{"formula": "B2 PdIn", "xc": "r²SCAN, harmonic", "ratio of the frequencies just above and just below the lowest phonon gap in r2SCAN (1 for a gapless spectrum)": 1, "r2SCAN ZPE [meV/atom]": 19.2, "vibrational entropy S_vib at 298 K (r2SCAN) [J/(mol K)]": 89.8}
{"formula": "TaMoSe2Te2", "sg": "P3m1", "xc": "PBEsol+DMFT", "coefficient of the T-linear term in the electronic heat capacity [mJ/(mol K²)]": 9.990}